Computed values

Q: What does Eliashberg theory (on r²SCAN's linear response, with PBEsol's spin-orbit correction) give for monoclinic PdPtGe₂ [P2₁/m]?
A: The Sommerfeld coefficient γ in r2SCAN, with any correction for spin-orbit coupling is 3.50 mJ/(mol K²), the superconducting temperature by anisotropic Eliashberg theory in r2SCAN, with any correction for spin-orbit coupling is 0.0 K, the electron-phonon coupling λ is 0.36, the superconducting temperature by isotropic Eliashberg theory is 0.0 K, the product of λ and the phonons' mean square energy in r2SCAN, with any correction for spin-orbit coupling is 77 meV² and the logarithmic mean energy of the phonons that couple in r2SCAN, with any correction for spin-orbit coupling is 12.3 meV.